DFT results

r²SCAN+rVV10 gives Rb2I2Br5 in P1 an occupation n_4p per Rb atom of 6.0, a VBM-referenced center of mass of the occupied Rb 4p partial DOS of -9.85 eV, an occupation n_5p per I atom of 4.7, a VBM-referenced center of mass of the occupied I 5p partial DOS of -2.23 eV, an occupation n_4p per Br atom of 5.4 and a VBM-referenced center of mass of the occupied Br 4p partial DOS of -1.74 eV. r2SCAN meta-GGA predicts that La2ZnGe3 in Fmmm has an absorption cross section per particle volume (C_abs/V) for a small sphere immersed in water, 400 to 700 nm of 17 μm²/μm³ and an absorption cross section per particle volume (C_abs/V) for a small sphere immersed in water, 700 to 1350 nm of 5.7 μm²/μm³.